First-principles data

We ran HSE06 hybrid DFT on Zr4NiPtGe2Si2 (Cm) and found that its unit cell volume is 336.7 Å³ and its number of atoms in the cell is 20.
We ran MEAM (force field) on hcp Co and found that its conventional cell volume (2 atoms) is 22.10 Å³.
We ran r2SCAN meta-GGA on Pb2SO5 (C2/m) and found that its conventional cell volume is 501.5 Å³ and its number of atoms in the cell is 32.
We ran DFT (PBEsol) on orthorhombic vanadium oxide V2O3 (Immm) and found that its cell volume is 95.92 Å³ and its number of atoms in the cell is 10.
When Ti4Mn2CoSn (R-3m) is calculated with r2SCAN meta-GGA, the conventional cell volume (hexagonal axes, 24 atoms) is 371.0 Å³.
We ran r2SCAN meta-GGA on HfRuGe (Pnma) and found that its unit-cell volume is 197.1 Å³ and its number of atoms in the cell is 12.
We ran r2SCAN+U+rVV10 on FeScSb2O6 (Pcc2) and found that its cell volume V is 550.8 Å³ and its number of atoms in the cell is 40.
When ScNiRh2B2 (Cccm) is calculated with HSE06 hybrid DFT, the cell volume V is 282.2 Å³, the number of atoms in the cell is 24 and the volume per atom is 11.76 Å³.
We ran r2SCAN+rVV10 on BaHSBr (R3m) and found that its unit cell volume (hexagonal axes, Z = 3) is 359.0 Å³.
We ran rVV10 on tetragonal copper oxide CuO (P4/nmm) and found that its unit-cell volume is 48.44 Å³ and its number of formula units Z is 2.
We ran DFT-LDA on tetragonal lanthanum lutetium aluminum oxide LaLuAl2O6 (I-42m) and found that its cell volume V is 202.1 Å³, its number of atoms in the cell is 20 and its volume per atom is 10.11 Å³.
We ran HSEsol on tetragonal K-Ca-Bi compound KCaBi (P4/nmm) and found that its cell volume (Z = 2) is 239.0 Å³.